SeS2 (C2), electrons in the conduction band / HSE06 + spin-orbit coupling / S at carrier concentration 1e+18 cm⁻³ and T = 300 K: -499 uV/K / S at carrier concentration 1e+19 cm⁻³ and T = 300 K: -304 uV/K / S at carrier concentration 1e+20 cm⁻³ and T = 300 K: -138 uV/K / S at carrier concentration 1e+21 cm⁻³ and T = 300 K: -80 uV/K
Pd3Se2 (R32) / r²SCAN / ΔHf: -0.31 eV/atom
CaLa5Sn3 (P63/mcm) / r²SCAN (remark: metallic, and in good metals electrons carry most of the heat) / bulk/shear modulus ratio: 1.83 / longitudinal elastic wave velocity (vl): 3.56 km s⁻¹ / transverse acoustic velocity: 2.00 km s⁻¹ / mean acoustic wave velocity: 2.23 km s⁻¹ / Debye temperature: 208 K / minimal lattice thermal conductivity (k_min): 0.42 W/(m K)
tetragonal YSi2(103)/α-Po(100) stack / r2SCAN+rVV10 / separation work: 0.803 J/m² / closest atomic contact across the interface: 2.62 Å / V_CPD: -0.279 eV
zinc-blende InP, Au at an interstitial site / r2SCAN+rVV10 with HSE06 band edges / charge-state transition level (0/+1) referenced to the VBM: 1.41 eV / charge-state transition level (0/+1) under the CBM: 0.01 eV
NH4Ni(HCO2)Cl2 (C2/c) / r2SCAN+U+rVV10 shifted to the HSE06 gap / direct-transition absorption onset at α = 1 × 10⁴ cm⁻¹: 5.22 eV / computed E_onset − Eg: 0.88 eV / direct-transition absorption onset at α = 10 × 10⁴ cm⁻¹: 5.44 eV / direct-transition absorption coefficient α(589 nm): 0.00 per μm / ideal PCE at 0.5 μm absorber thickness (direct transitions only): 0.0 %
AuZn2Ga (R3m) / PET-OMAD-S (machine-learned potential) / lowest zone-center optical phonon frequency (negative if imaginary): 79.12 cm⁻¹
MnV11N6H2 (Imm2) / r²SCAN / mean atomic volume: 9.5 Å3/atom
Sc2TaC2 (P-3m1) / PBEsol / electrical resistivity due to phonon scattering at 300 K along the least resistive direction, with spin-orbit interaction: 11.61 μΩ-cm / ratio of the largest to the smallest principal resistivity with spin-orbit coupling (SOC): 4.75 / electrical resistivity due to phonon scattering at 77 K in the Ziman approximation, with spin-orbit interaction: 1.39 μΩ-cm / temperature coefficient of the phonon-limited resistivity at 300 K with spin-orbit coupling: 0.462 % per K / Drude relaxation time at 300 K with spin-orbit coupling: 19.8 fs / PBEsol plasma energy including spin-orbit coupling: 3.95 eV
C16H12CoN2O6 (P21/c) / r2SCAN+rVV10 / incompressibility: 24 GPa
I4/mmm Ba3In2O6(001) on Fd-3m Ge(100) / r2SCAN+rVV10 with HSE06 band edges / VBM of the film relative to the substrate: -2.83 eV / CBM of the film relative to the substrate: -1.38 eV
Mg2GeSiN4 (Pmn21), Li incorporated on the Mg sublattice, optimal growth conditions for forming the defect / r2SCAN with HSE06 band edges (remark: further charges may be stable) / E_form (EF at midgap): 1.23 eV